Simulation summary

* Ba5SnTe6 in C2/m, monoclinic, point defect Te_Sn: r2SCAN+rVV10 with HSE06 band edges (remark: further charges may be stable) number of unpaired electrons (q = +2) 0.00, number of unpaired electrons (q = 0) 0.00, number of unpaired electrons (q = -1) 1, number of unpaired electrons (q = -2) 0.00
* BaGeTeO6 in P312, trigonal, point defect Sb_Te: r2SCAN with HSE06 band edges (remark: further charges may be stable) number of unpaired electrons (q = 0) 1, number of unpaired electrons (q = -1) 0.00
* barium hexathiohypodiphosphate in P21/c, monoclinic, point defect V_S, crystallographic site 4e, x/a = 0.31, y/b = 0.53, z/c = 0.25: r2SCAN+rVV10 with HSE06 band edges (remark: further charges may be stable) number of unpaired electrons (q = +2) 0.00, number of unpaired electrons (q = +1) 1, number of unpaired electrons (q = 0) 0.00
* SiSeS in P21/c, monoclinic, point defect F_S: r2SCAN+rVV10 with HSE06 band edges number of unpaired electrons (q = +1) 0.00, number of unpaired electrons (q = 0) 1, number of unpaired electrons (q = -1) 0.00
* Sr2MgMoO6 in I4/m, Mg on Mo's site: r2SCAN with HSE06 band edges (remark: further charges may be stable) number of unpaired electrons (q = -1) 1, number of unpaired electrons (q = -2) 2, number of unpaired electrons (q = -3) 1, number of unpaired electrons (q = -4) 0.00
* Mg3HgO4 in Cmmm, N on O's site, site 4h at 0.22 0 0.5: r2SCAN with HSE06 band edges number of unpaired electrons (q = +1) 2, number of unpaired electrons (q = 0) 1, number of unpaired electrons (q = -1) 0.00
* RbBaScSi3O9 in P21/c, monoclinic, point defect Rb_Ba: r2SCAN with HSE06 band edges (remark: further charges may be stable) number of unpaired electrons (q = 0) 1, number of unpaired electrons (q = -1) 0.00
* silver ditungstate in P-1, triclinic, point defect W_i: r2SCAN with HSE06 band edges (remark: further charges may be stable) number of unpaired electrons (q = +6) 0.00, number of unpaired electrons (q = +5) 1, number of unpaired electrons (q = +4) 2, number of unpaired electrons (q = +3) 1, number of unpaired electrons (q = +1) 1, number of unpaired electrons (q = 0) 0.00
* La2O2(O2) in C2/m, monoclinic, point defect Cl_O, Wyckoff 4i, at 0.43 0 0.57 in direct coordinates: r2SCAN with HSE06 band edges number of unpaired electrons (q = +1) 0.00, number of unpaired electrons (q = 0) 1, number of unpaired electrons (q = -1) 0.00
* YCuSe2 in P2/m, Fe on Cu's site: r2SCAN with HSE06 band edges number of unpaired electrons (q = +2) 5, number of unpaired electrons (q = +1) 4, number of unpaired electrons (q = 0) 3
* Sr3GeO5 in P4/ncc, tetragonal, point defect La_Sr, 4c position, (x, y, z) = (0.25, 0.25, 0.01): r2SCAN with HSE06 band edges number of unpaired electrons (q = +1) 0.00, number of unpaired electrons (q = 0) 1, number of unpaired electrons (q = -1) 0.00
* chalcopyrite copper gallium disulfide, point defect Co_Cu: r2SCAN with HSE06 band edges number of unpaired electrons (q = +1) 3, number of unpaired electrons (q = 0) 2
* ZnPdF6 in R-3, rhombohedral, point defect V_Zn: r2SCAN with HSE06 band edges number of unpaired electrons (q = 0) 2, number of unpaired electrons (q = -1) 1, number of unpaired electrons (q = -2) 0.00
* cadmium arsenate in P21/c, monoclinic, point defect Si_As, crystallographic site 4e, x/a = 0.08, y/b = 0.64, z/c = 0.89: r2SCAN with HSE06 band edges (remark: further charges may be stable) number of unpaired electrons (q = 0) 1, number of unpaired electrons (q = -1) 0.00
* Y6WO12 in R-3, rhombohedral, point defect V_Y: r2SCAN with HSE06 band edges number of unpaired electrons (q = +3) 0.00, number of unpaired electrons (q = +1) 0.00, number of unpaired electrons (q = -2) 1, number of unpaired electrons (q = -3) 0.00
* ordered Ga0.5Al0.5Sb in R3m, rhombohedral, point defect V_Ga: r2SCAN+rVV10 with HSE06 band edges number of unpaired electrons (q = -1) 0.00, number of unpaired electrons (q = -2) 1, number of unpaired electrons (q = -3) 0.00
* Ca3AlP3 in Pnma, Li on Ca's site, site 4c at 0.27 0.25 0.29: r2SCAN with HSE06 band edges number of unpaired electrons (q = +1) 0.00, number of unpaired electrons (q = 0) 1, number of unpaired electrons (q = -1) 0.00
* Si5O(PO4)6 in R-3, Nb on Si's site, site 6c at 0 0 0.18: r2SCAN with HSE06 band edges number of unpaired electrons (q = +1) 0.00, number of unpaired electrons (q = 0) 1, number of unpaired electrons (q = -1) 2, number of unpaired electrons (q = -2) 1, number of unpaired electrons (q = -3) 2
* calcium-ferrite-type CaCo2O4, point defect H_i: r2SCAN with HSE06 band edges number of unpaired electrons (q = +1) 0.00, number of unpaired electrons (q = 0) 1
* anatase (titania), point defect Si_Ti: r2SCAN with HSE06 band edges number of unpaired electrons (q = +3) 1, number of unpaired electrons (q = +2) 0.00, number of unpaired electrons (q = 0) 0.00
* MgPSeS2 in C2/m, monoclinic, point defect V_S: r2SCAN+rVV10 with HSE06 band edges number of unpaired electrons (q = +1) 1, number of unpaired electrons (q = 0) 0.00, number of unpaired electrons (q = -1) 1, number of unpaired electrons (q = -2) 0.00
* rooseveltite (bismuth(III) arsenate), point defect V_Bi: r2SCAN with HSE06 band edges number of unpaired electrons (q = +1) 2, number of unpaired electrons (q = -2) 1, number of unpaired electrons (q = -3) 0.00
* Sr2TiO3F2 in P4/nmm, tetragonal, point defect V_O, crystallographic site 4f, (x, y, z) = (0.75, 0.25, 0.29): r2SCAN with HSE06 band edges (remark: further charges may be stable) number of unpaired electrons (q = +2) 0.00, number of unpaired electrons (q = +1) 1, number of unpaired electrons (q = 0) 0.00
* ordered Hg0.5Zn0.5Se in Pna21, orthorhombic, point defect V_Hg: r2SCAN+rVV10 with HSE06 band edges (remark: further charges may be stable) number of unpaired electrons (q = +2) 0.00, number of unpaired electrons (q = 0) 0.00, number of unpaired electrons (q = -1) 1, number of unpaired electrons (q = -2) 0.00
* Cu6NbVTe8 in P-42m, tetragonal, point defect v_Te, 4n site at (0.25, 0.25, 0.37): r2SCAN+rVV10 with HSE06 band edges (remark: further charges may be stable) number of unpaired electrons (q = +1) 1
* TlCd(NO2)3 in R3, rhombohedral, point defect Cd_i: r2SCAN with HSE06 band edges (remark: further charges may be stable) number of unpaired electrons (q = +2) 0.00, number of unpaired electrons (q = +1) 1, number of unpaired electrons (q = 0) 0.00
* orthorhombic-I hafnia, point defect Ta_Hf: r2SCAN with HSE06 band edges number of unpaired electrons (q = +1) 0.00, number of unpaired electrons (q = 0) 1, number of unpaired electrons (q = -1) 2
* Ba2TeSe2 in I4/mmm, O on Se's site: r2SCAN+rVV10 with HSE06 band edges (remark: further charges may be stable) number of unpaired electrons (q = +1) 1, number of unpaired electrons (q = 0) 0.00
* V2O3(SeO4)2 in C2/c, monoclinic, point defect Co_V: r2SCAN with HSE06 band edges number of unpaired electrons (q = +4) 4, number of unpaired electrons (q = +3) 5, number of unpaired electrons (q = +2) 0.00, number of unpaired electrons (q = +1) 1, number of unpaired electrons (q = 0) 2, number of unpaired electrons (q = -1) 3
* scheelite-type scandium vanadate, point defect F_O: r2SCAN with HSE06 band edges (remark: further charges may be stable) number of unpaired electrons (q = +1) 0.00, number of unpaired electrons (q = 0) 1
* defect-spinel aluminium sulfide, point defect P_S, 16h position, fractional coordinates 0, 0.02, 0.41: r2SCAN with HSE06 band edges (remark: further charges may be stable) number of unpaired electrons (q = 0) 1, number of unpaired electrons (q = -1) 0.00
* BaGa2Se4 in Cccm, orthorhombic, point defect Ga_Se, 8k site at (0.25, 0.25, 0.16): r2SCAN+rVV10 with HSE06 band edges (remark: further charges may be stable) number of unpaired electrons (q = +3) 0.00, number of unpaired electrons (q = +2) 1, number of unpaired electrons (q = +1) 0.00, number of unpaired electrons (q = 0) 1, number of unpaired electrons (q = -1) 0.00